With r2SCAN+rVV10 with HSE06 band edges, we obtain for a Se-on-Te antisite defect in Ag2Ga2TeSe3 [No. 5] (in the growth regime where the defect forms most readily) a formation energy with Fermi level at valence band top (charge 0) of -0.04 eV. With r2SCAN with HSE06 band edges, we obtain for an interstitial H atom in scandium orthoniobate [No. 30] (in the growth regime where the defect forms most readily) a formation energy with Fermi level at valence band top (charge +1) of -2.37 eV. With r2SCAN with HSE06 band edges, we obtain for N replacing O in Cd2BeO3 [No. 36] (Wyckoff position 8b at (0.14, 0.19, 0.55), most favourable chemical potential limit for the defect) a formation energy with Fermi level at valence band top (charge +1) of 2.39 eV, a formation energy with Fermi level at valence band top (charge 0) of 3.31 eV and a formation energy with Fermi level at valence band top (charge -1) of 4.97 eV. With r2SCAN with HSE06 band edges, we obtain for F replacing O in perovskite bismuth indate [No. 33] (4a (0.17, 0.16, 0.23), allowed μ_i giving the lowest defect ΔH_f) a formation energy with Fermi level at valence band top (charge +1) of -1.76 eV, a formation energy with Fermi level at valence band top (charge 0) of 1.51 eV and a formation energy with Fermi level at valence band top (charge -1) of 4.84 eV.